{"formula": "Fe5Co4", "sg": "I4/mmm", "xc": "DFT-r2SCAN", "modulus of elasticity in shear [GPa]": 110, "modulus of elasticity [GPa]": 279, "Poisson coefficient": 0.27, "ρ_calc [g/cm3]": 8.33, "bulk modulus (K) [GPa]": 199, "A^U": 0.63}